DFT results

In the lab, RbOH (P21/m) shows a density of 3.203 g/cm³ (284 K). Within r2SCAN meta-GGA, rubidium hydroxide [No. 11] is found to have an energy above the ground-state hull of 16 meV atom⁻¹, a cohesive energy of the solid of 3.37 eV/atom and a ρ of 3.38 g/cm3.